DFT results

| Formula | Space group | Method | Result |
|---|---|---|---|
| trigonal Cd2AsBr | P3m1, trigonal | PBE | unit cell volume (Z = 1) 133.4 Å³ |
| trigonal Sn4Pb2STe5 | P3m1, trigonal | HSE06 | unit cell volume (12 atoms) 377.6 Å³; volume per atom 31.47 Å³ |
| PdCuZn2 | P4/mmm | r2SCAN | unit cell volume 52.92 Å³; number of atoms in the cell 4 |
| rhombohedral Fe6Si | R-3m, rhombohedral | MACE-MPA-0 (machine-learned potential) | unit cell volume (hexagonal axes) 241.7 Å³; number of formula units Z 3; volume per atom 11.51 Å³ |
| fluorite-type ScH2 | Fm-3m | PBE | unit cell volume (Z = 4) 109.1 Å³ |
| tetragonal MgTi2Mo | P4/mmm, tetragonal | WC | unit cell volume (Z = 1) 69.31 Å³ |
| tetragonal MgTiCo6C2 | P4/mmm, tetragonal | r2SCAN | unit cell volume 103.5 Å³; number of formula units Z 1; volume per atom 10.35 Å³ |
| tetragonal PbCaTi2O6 | I-42m, tetragonal | AM05 | unit cell volume 232.7 Å³; number of atoms in the cell 20 |
| VPdS2 | R-3m | AM05 | unit cell volume (hexagonal axes, Z = 3) 181.5 Å³ |
| trigonal LiCd2BrCl4 | P3m1, trigonal | r2SCAN+D4 | unit cell volume (Z = 1) 198.7 Å³ |
| trigonal BaCu2S2 | P-3m1, trigonal | r2SCAN+rVV10 | unit cell volume 98.80 Å³; number of formula units Z 1 |
| manganese metagermanate ilmenite | - | r2SCAN+U | unit cell volume (hexagonal axes, 30 atoms) 314.1 Å³ |
| triclinic Rb2AlInAs2O | P1, triclinic | r2SCAN | unit cell volume 182.0 Å³; number of atoms in the cell 7 |
| TiPdAl | P63/mmc | PET-OMAD-S (machine-learned potential) | unit cell volume (6 atoms) 89.66 Å³; volume per atom 14.94 Å³ |
| monoclinic Rb2K5Li5Ba5Zn6GeF36 | Cm, monoclinic | r2SCAN | unit cell volume 1630 Å³; number of atoms in the cell 120; volume per atom 13.58 Å³ |
| orthorhombic AlB2N3 | Amm2, orthorhombic | rev-vdW-DF2 | unit cell volume (24 atoms) 243.2 Å³ |